Crystal	Symmetry	Functional	Result
Ba₄LaCrTi₄O₁₅	Cmmm	r2SCAN meta-GGA	average spin moment per Cr atom including induced moments 2.92 μB
Mn2InCr3Se8	R-3m	r2SCAN meta-GGA	average spin moment per Mn atom including induced moments 5 μB; average spin moment per Cr atom including induced moments 3 μB
CoC₄O₄·4H₂O	C2/c	r2SCAN+U+rVV10	average spin moment per Co atom including induced moments 3 μB
BiMn(AsO₄)₂	I4̄m2	r2SCAN meta-GGA	average spin moment per Mn atom including induced moments 4.54 μB
BiCo₂BP₂O₁₀	P2₁/m	r2SCAN+U	average spin moment per Co atom including induced moments 3 μB
CaCoHf₂N₄	Cmcm	r2SCAN meta-GGA	average spin moment per Co atom including induced moments 2.53 μB
Sr4CoRe2O12	R-3m	r2SCAN+U	average spin moment per Co atom including induced moments 3 μB
CsRbCoBr₄	P2₁/m	r2SCAN+U+rVV10	average spin moment per Co atom including induced moments 3 μB
AgSnGeO₅	C2/c	r2SCAN meta-GGA	average spin moment per Ag atom including induced moments 1 μB